Simulation summary

Compound & Symmetry & Functional & E_form [eV per atom] \\
\hline
Ba₂Pb₂BiO₈ & No. 12 & r2SCAN & -1.68 \\